DFT results

VCo₃Zn₂ [Cmmm] / r2SCAN / energy above the hull (EAH) 34 meV atom⁻¹ / cohesive energy (E_coh) 3.72 eV/atom / density of states at the Fermi level 0.36 per eV per atom / unrenormalized Sommerfeld coefficient γ_0 5.04 mJ/(mol K²) / crystal density 8.49 g/cc